Calculated properties

1. AgAlCd2O4 (I-42m, tetragonal): r²SCAN with spin–orbit coupling (remark: The undoped crystal's own electrons and holes change the coefficient by 10 μV/K or more up to 10¹⁸ per cm³ at 300 K, up to 10²⁰ at 600 K and up to 10²⁰ at 900 K, and the second set's often at heavier doping and lower temperature too. Those values, of which some even have their sign reversed, hang on the gap, and on giving electrons and holes the same relaxation time. r2SCAN usually makes a gap too narrow. HSE06 gives these bands a gap of 1.34 eV) thermoelectric power of the undoped crystal parallel to the a axis at room temperature -259 μV/K, thermoelectric power of the undoped crystal parallel to the a axis at 600 K -126 μV/K, thermoelectric power of the undoped crystal parallel to the a axis at 900 K -99 μV/K, Seebeck coefficient along c at zero doping and T = 300 K -406 μV/K, Seebeck coefficient along c at zero doping and T = 600 K -222 μV/K, Seebeck coefficient along c at zero doping and T = 900 K -175 μV/K
2. Ir2Se3 (R-3c): r²SCAN with spin–orbit coupling (remark: The undoped crystal's own electrons and holes change the coefficient by 10 μV/K or more up to 10¹⁸ per cm³ at 600 K and up to 10¹⁹ at 900 K, and the second set's often at heavier doping and lower temperature too. Those values hang on the gap, and on giving electrons and holes the same relaxation time. r2SCAN usually makes a gap too narrow. HSE06 gives these bands a gap of 1.07 eV) thermoelectric power of the undoped crystal at room temperature 308 μV/K, thermoelectric power of the undoped crystal at 600 K 92 μV/K, thermoelectric power of the undoped crystal at 900 K 38 μV/K
3. SeTe2Zn3 (Cc, monoclinic): r²SCAN with spin–orbit coupling thermoelectric power of the undoped crystal at 900 K -561 μV/K
4. As2S4Sn3Te2 (R-3m, rhombohedral): HSE06 with spin–orbit coupling thermoelectric power of the undoped crystal parallel to the a axis at room temperature 77 μV/K, thermoelectric power of the undoped crystal parallel to the a axis at 600 K 51 μV/K, thermoelectric power of the undoped crystal parallel to the a axis at 900 K 28 μV/K
5. As3Cd2I (C2/c, monoclinic): r²SCAN with spin–orbit coupling (remark: The undoped crystal's own electrons and holes change the coefficient by 10 μV/K or more up to 10¹⁸ per cm³ at 900 K, and the second set's often at heavier doping and lower temperature too. Those values hang on the gap, and on giving electrons and holes the same relaxation time. r2SCAN usually makes a gap too narrow. HSE06 gives these bands a gap of 1.44 eV) thermoelectric power of the undoped crystal at 600 K -518 μV/K, thermoelectric power of the undoped crystal at 900 K -394 μV/K
6. Ba3Ca2SrTe6 (C2/m, monoclinic): r²SCAN with spin–orbit coupling thermopower S (undoped, best-conducting direction, 900 K) -289 μV/K, intrinsic Seebeck coefficient along the second most conductive axis at 900 K -287 μV/K, thermoelectric power of the undoped crystal along its least conducting principal axis at 900 K -276 μV/K
7. IrLiSn4 (I4/mcm, tetragonal): HSE06 with spin–orbit coupling thermoelectric power of the undoped crystal parallel to the a axis at room temperature -15 μV/K, thermoelectric power of the undoped crystal parallel to the a axis at 600 K -23 μV/K, thermoelectric power of the undoped crystal parallel to the a axis at 900 K -26 μV/K, Seebeck coefficient along c at zero doping and T = 300 K -24 μV/K, Seebeck coefficient along c at zero doping and T = 600 K -18 μV/K, Seebeck coefficient along c at zero doping and T = 900 K -9 μV/K
8. Cs2Ni3Se4 (Fmmm, orthorhombic): HSE06 with spin–orbit coupling thermoelectric power of the undoped crystal at 900 K 117 μV/K
9. AlGaIn2Te4 (C2, monoclinic): r²SCAN with spin–orbit coupling (remark: The undoped crystal's own electrons and holes change the coefficient by 10 μV/K or more up to 10¹⁹ per cm³ at 600 K and up to 10²⁰ at 900 K, and the second set's often at heavier doping and lower temperature too. Those values, of which some even have their sign reversed, hang on the gap, and on giving electrons and holes the same relaxation time. r2SCAN usually makes a gap too narrow. HSE06 gives these bands a gap of 0.70 eV) thermopower S (undoped, best-conducting direction, 300 K) -726 μV/K, thermopower S (undoped, best-conducting direction, 600 K) -484 μV/K, thermopower S (undoped, best-conducting direction, 900 K) -370 μV/K, intrinsic Seebeck coefficient along the second most conductive axis at room temperature 532 μV/K, intrinsic Seebeck coefficient along the second most conductive axis at 600 K 381 μV/K, intrinsic Seebeck coefficient along the second most conductive axis at 900 K 329 μV/K
10. OSiSr3 (Imma, orthorhombic): HSE06 with spin–orbit coupling thermoelectric power of the undoped crystal at room temperature -28 μV/K, thermoelectric power of the undoped crystal at 600 K 7 μV/K, thermoelectric power of the undoped crystal at 900 K 15 μV/K
11. CN4Sr4 (Pnma, orthorhombic): r²SCAN with spin–orbit coupling (remark: The undoped crystal's own electrons and holes change the coefficient by 10 μV/K or more up to 10¹⁸ per cm³ at 900 K, and the second set's often at heavier doping and lower temperature too. Those values hang on the gap, and on giving electrons and holes the same relaxation time. r2SCAN usually makes a gap too narrow; The holes are so heavy that they may hop rather than move in bands, which the calculation assumes) thermoelectric power of the undoped crystal at 900 K -800 μV/K
12. InP5 (Pmc2_1, orthorhombic): r²SCAN with spin–orbit coupling (remark: The undoped crystal's own electrons and holes change the coefficient by 10 μV/K or more up to 10¹⁸ per cm³ at 600 K and up to 10¹⁹ at 900 K, and the second set's often at heavier doping and lower temperature too. Those values hang on the gap, and on giving electrons and holes the same relaxation time. r2SCAN usually makes a gap too narrow. HSE06 gives these bands a gap of 0.90 eV) Seebeck coefficient along c at zero doping and T = 300 K -47 μV/K, Seebeck coefficient along c at zero doping and T = 600 K 1 μV/K, Seebeck coefficient along c at zero doping and T = 900 K 2 μV/K
13. Bi4CaS7 (Cm, monoclinic): HSE06 with spin–orbit coupling thermoelectric power of the undoped crystal at 600 K -390 μV/K, thermoelectric power of the undoped crystal at 900 K -333 μV/K
14. As2Ca2OSr2 (I4/mmm, tetragonal): r²SCAN with spin–orbit coupling thermoelectric power of the undoped crystal parallel to the a axis at 900 K -326 μV/K, Seebeck coefficient along c at zero doping and T = 900 K -462 μV/K
15. NNbO2Sr (Ima2, orthorhombic): HSE06 with spin–orbit coupling thermoelectric power of the undoped crystal at 900 K -200 μV/K
16. BeCd2O3 (Cmc2_1, orthorhombic): r²SCAN with spin–orbit coupling (remark: The undoped crystal's own electrons and holes change the coefficient by 10 μV/K or more up to 10¹⁸ per cm³ at 900 K, and the second set's often at heavier doping and lower temperature too. Those values hang on the gap, and on giving electrons and holes the same relaxation time. r2SCAN usually makes a gap too narrow. HSE06 gives these bands a gap of 2.15 eV) thermoelectric power of the undoped crystal at 900 K -460 μV/K
17. SnSrZn (P6_3/mmc, hexagonal): HSE06 with spin–orbit coupling thermoelectric power of the undoped crystal at room temperature -28 μV/K, thermoelectric power of the undoped crystal at 600 K -26 μV/K, thermoelectric power of the undoped crystal at 900 K -20 μV/K
18. Ag2MgSnTe4 (I-42m): r²SCAN with spin–orbit coupling (remark: The undoped crystal's own electrons and holes change the coefficient by 10 μV/K or more up to 10¹⁹ per cm³ at 600 K and up to 10¹⁹ at 900 K, and the second set's often at heavier doping and lower temperature too. Those values, of which some even have their sign reversed, hang on the gap, and on giving electrons and holes the same relaxation time. r2SCAN usually makes a gap too narrow. HSE06 gives these bands a gap of 0.64 eV) thermoelectric power of the undoped crystal at room temperature -298 μV/K, thermoelectric power of the undoped crystal at 600 K -144 μV/K, thermoelectric power of the undoped crystal at 900 K -69 μV/K
19. Co2InNb2Sb (I-42d, tetragonal): HSE06 with spin–orbit coupling thermoelectric power of the undoped crystal parallel to the a axis at 600 K 364 μV/K, thermoelectric power of the undoped crystal parallel to the a axis at 900 K 214 μV/K, Seebeck coefficient along c at zero doping and T = 600 K -413 μV/K, Seebeck coefficient along c at zero doping and T = 900 K -383 μV/K
20. chalcopyrite AgInSe2: HSE06 with spin–orbit coupling thermoelectric power of the undoped crystal at 600 K -557 μV/K, thermoelectric power of the undoped crystal at 900 K -378 μV/K
21. GeSb2Se4 (R3m, rhombohedral): r²SCAN with spin–orbit coupling (remark: The undoped crystal's own electrons and holes change the coefficient by 10 μV/K or more up to 10¹⁹ per cm³ at 300 K, up to 10²⁰ at 600 K and up to 10²⁰ at 900 K, and the second set's often at heavier doping and lower temperature too. Those values, of which some even have their sign reversed, hang on the gap, and on giving electrons and holes the same relaxation time. r2SCAN usually makes a gap too narrow. HSE06 gives these bands a gap of 0.08 eV) thermoelectric power of the undoped crystal parallel to the a axis at room temperature 21 μV/K, thermoelectric power of the undoped crystal parallel to the a axis at 600 K 16 μV/K, thermoelectric power of the undoped crystal parallel to the a axis at 900 K -12 μV/K, Seebeck coefficient along c at zero doping and T = 300 K 123 μV/K, Seebeck coefficient along c at zero doping and T = 600 K 116 μV/K, Seebeck coefficient along c at zero doping and T = 900 K 34 μV/K
22. CuHfInS4 (Imma, orthorhombic): r²SCAN with spin–orbit coupling (remark: The undoped crystal's own electrons and holes change the coefficient by 10 μV/K or more up to 10¹⁸ per cm³ at 600 K and up to 10¹⁹ at 900 K, and the second set's often at heavier doping and lower temperature too. Those values, of which some even have their sign reversed, hang on the gap, and on giving electrons and holes the same relaxation time. r2SCAN usually makes a gap too narrow. HSE06 gives these bands a gap of 1.29 eV) thermoelectric power of the undoped crystal at room temperature -382 μV/K, thermoelectric power of the undoped crystal at 600 K -204 μV/K, thermoelectric power of the undoped crystal at 900 K -160 μV/K
23. ordered In0.5Al0.5S (C2/c, monoclinic): HSE06 with spin–orbit coupling thermoelectric power of the undoped crystal at 600 K -197 μV/K, thermoelectric power of the undoped crystal at 900 K -151 μV/K
24. rhombohedral Bi (R-3m, rhombohedral): r²SCAN with spin–orbit coupling (remark: The undoped crystal's own electrons and holes change the coefficient by 10 μV/K or more up to 10¹⁹ per cm³ at 300 K, up to 10²⁰ at 600 K and up to 10²⁰ at 900 K, and the second set's often at heavier doping and lower temperature too. Those values, of which some even have their sign reversed, hang on the overlap, and on giving electrons and holes the same relaxation time. r2SCAN can close a real gap. HSE06 gives these bands no gap) thermoelectric power of the undoped crystal parallel to the a axis at room temperature -67 μV/K, thermoelectric power of the undoped crystal parallel to the a axis at 600 K -22 μV/K, thermoelectric power of the undoped crystal parallel to the a axis at 900 K 2 μV/K, Seebeck coefficient along c at zero doping and T = 300 K -108 μV/K, Seebeck coefficient along c at zero doping and T = 600 K -65 μV/K, Seebeck coefficient along c at zero doping and T = 900 K -52 μV/K